DFT results

We ran GGA-PBEsol on CCaSm<sub>3</sub> (R3m, #160) and found that its PBEsol bandgap without the f bands for the valence state in the Hubbard-I approximation is 0.0 eV.